Simulation summary

formula & space group & case & functional & defect formation energy [eV] \\
\hline
tetragonal NbMoO4 & I-4m2, no. 119 & neutral O vacancy defect (next to 1 Mo and 2 Nb), 30-atom cell, chemical potentials of the pure elements & r2SCAN meta-GGA & 5.0 \\